Simulation summary

r²SCAN predicts that the (110) surface of Nb3Au (Pm-3n) (ending in half a plane of Au over Nb) has a work function of 4.33 eV.